[DFT-r2SCAN] LaRh2Bi3 intermetallic [Pmc21, no. 26]: unscreened Drude plasma energy = 2.84 eV, lowest principal unscreened plasma frequency = 2.56 eV, energy of the lowest-lying plasmon = 14.15 eV, solar absorptance αs (opaque) = 43 %, visible light transmission (VLT) through a 10 nm film = 23 %, width of the photon-energy range with hyperbolic dispersion = 0.00 eV
[DFT-r2SCAN] barium nickel silver phosphide (BaNiAgP) [P4/nmm, no. 129]: unscreened Drude plasma energy = 4.20 eV, lowest principal unscreened plasma frequency = 1.69 eV, energy of the lowest-lying plasmon = 10.60 eV, plasmonic figure of merit −ε′/ε″ at 633 nm = 0.14, solar absorptance αs (opaque) = 45 %, visible light transmission (VLT) through a 10 nm film = 43 %